Calculated properties

[HSE06] TmInO3 (space group R32) (remark: 4f levels left out): calculated band gap = 4.18 eV